{"formula": "Zn3S4", "sg": "C2/c", "xc": "r2SCAN", "density [g cm⁻³]": 3.80, "atomisation energy per atom [eV/atom]": 3.04}